Simulation summary

Ba4As2S (Fd-3m) was studied in r²SCAN+rVV10, where its convex hull distance ΔE_hull equals 164 meV/atom, its atomization energy per atom equals 4.11 eV per atom and its mass density equals 3.98 g/cc.
Within DFT-r2SCAN, cubic perovskite BaFeO3 is found to have an enthalpy of formation of -2.20 eV per atom.
TlBi2 (P6/mmm) was studied in PBEsol+SOC, where its free-carrier plasma frequency equals 6.3 eV, its rms Fermi velocity √⟨v_F²⟩ equals 0.96 ×10⁶ m/s, its logarithmic average phonon frequency ω_log equals 4.1 meV, its root-mean-square phonon energy ħω_2 weighted by electron–phonon coupling equals 5.3 meV, its product λ⟨ω²⟩ of electron-phonon coupling strength and mean-square phonon energy equals 43 meV² and its λ-weighted median phonon energy equals 4.0 meV.
AlCu4Hf2Zn (P-3m1) was studied in DFT-r2SCAN, where its bulk modulus B equals 144 GPa.
La4CuGa12 (Im-3m) was studied in DFT-r2SCAN, where its shear modulus μ equals 43.4 GPa, its Young's modulus equals 108 GPa, its Poisson's ratio σ equals 0.25, its mass density equals 6.84 g/cc, its incompressibility K equals 71.2 GPa and its universal anisotropy factor AU equals 0.31.
Within DFT-r2SCAN, dimolybdenum carbide (Mo2C) (P-31m) is found to have a root-mean-square displacement of Mo along one axis at 0 K of 0.033 Å and a root-mean-square displacement of C along one axis at 0 K of 0.051 Å.
CoGeMn (I4mm) was studied in HISS (remark: doubtful: it relaxed to a cell whose proportions differ from the given one's by over 8%), where its bulk modulus B equals 105 GPa.
AsAuS4Tl2 (P2_1/m) was studied in r²SCAN+rVV10, where its EFG Vzz (As) equals 3.99 ×10²¹ V/m², its quadrupole asymmetry parameter for arsenic equals 0.94, its size of the As NMR quadrupolar coupling CQ equals 30.0 MHz and its highest As NQR frequency equals 17.1 MHz.
A Si_Ga center in AsCdGaS (R3m) (in the growth that favours it most) was studied in r²SCAN with HSE06 band edges, where its ΔEf(q = +1) with the Fermi energy at the VBM equals -0.68 eV and its ΔEf(q = 0) with the Fermi energy at the VBM equals 0.70 eV.
Within MACE-MPA-0 (machine-learned potential), MoMnAl (I4mm) is found to have a lowest zone-center optical phonon frequency (negative if imaginary) of 163.9 1/cm.
Ba4BiI3 (P2/c) was studied in r²SCAN+rVV10, where its nearest-neighbour Ba–Bi distance equals 3.41 Å and its nearest-neighbour Ba–I distance equals 3.49 Å.
R-3c Ti2O3(01-12) on Pmc21 AlInN2(010) [wurtzite (10-10)] was studied in r²SCAN+rVV10 (remark: this method failed a lab check: work of separation), where its W_sep equals 1.92 J/m².
Within r²SCAN+rVV10, Na3PaTe6Ti2 (C2/m) is found to have a theoretical electronic band gap of 0.00 eV.
Within r²SCAN with HSE06 band edges, Pt2Sn3 on Si(111) (remark: this method failed its lab check) is found to have an electron Schottky barrier of 0.54 eV and a hole Schottky barrier of 0.58 eV.
the IrTh2Zr2(105) surface (I4/mmm) was studied in DFT-r2SCAN, where its surface energy σ equals 0.94 J/m².
Mg3Ir2Cu (Cmmm) was studied in DFT-r2SCAN, where its L* (CIELAB colour) equals 82, its redness (a*) equals 2, its CIELAB b* equals 3 and its C* (CIELAB color) equals 4.
Ga4Ge2In3 (P-62m) was studied in DFT-r2SCAN (remark: metallic, and in good metals electrons carry most of the heat), where its bulk modulus divided by modulus of rigidity equals 5.08, its speed of sound (longitudinal) equals 3.21 km/s, its vt equals 1.27 km/s, its Debye velocity equals 1.44 km/s, its θD equals 154 K and its minimal lattice thermal conductivity (k_min) equals 0.42 W/mK.
dizirconium carbide (Zr2C) (Pnma) was studied in DFT-r2SCAN, where its N(EF) equals 0.68 per eV per atom.
Within r²SCAN+rVV10, C7H6FNO4 (C2/c) is found to have a hole effective mass along the b axis of 9.0 m₀, a hole effective mass at 4° from the normal to the bc plane of 13 m₀ and a hole band mass in a direction inclined at 4° to [001] of 28 m₀.
Within DFT-HSE06, YMn2Cm2O4NCl2 (P-4m2) is found to have a theoretical smallest direct gap of 2.40 eV.
Br7In3U (P1) was studied in r²SCAN+U shifted to the HSE06 gap, where its theoretical energy difference ΔE (absorption onset minus band gap) equals 0.08 eV, its direct-transition absorption onset at α = 10 × 10⁴ cm⁻¹ equals 3.45 eV, its direct-transition absorption coefficient α(589 nm) equals 2.5 per μm and its ideal solar cell efficiency η (thickness L = 0.5 μm, direct absorption) equals 20.3 %.
Ga4Sn (C2/m) was studied in PET-OMat-S (machine-learned potential) (remark: doubtful: it relaxed to a cell whose proportions differ from the given one's by over 8%), where its lowest zone-center optical phonon frequency (negative if imaginary) equals 39.65 1/cm.
AlNb6V (Cmmm) was studied in DFT-r2SCAN, where its average Bader charge of Nb equals 0.02 e, its average Bader charge of V equals 0.18 e and its average Bader charge of Al equals -0.27 e.
BaCeCuTe3 (Cmcm) was studied in r²SCAN+rVV10, where its nearest-neighbour Cu–Te distance equals 2.64 Å, its nearest-neighbour Ce–Te distance equals 3.11 Å and its nearest-neighbour Ba–Te distance equals 3.47 Å.